Task: estimate the HSE06 result for BiCa$_{2}$SbO$_{6}$ (R-3).
Answer: volume of the conventional unit cell (hexagonal axes, Z = 3) 422.6 Å³ and volume per atom 14.09 Å³